{"compound": "ordered Hg₀.₄Zn₀.₆Se", "space_group": "R3m, no. 160", "method": "PBEsol", "unit cell volume (hexagonal axes, 30 atoms) [Å³]": 747.9, "volume per atom [Å³]": 24.93}
{"compound": "Kr", "space_group": "Fm-3m, no. 225", "method": "rVV10", "unit cell volume (4 atoms) [Å³]": 170.0, "volume per atom [Å³]": 42.51}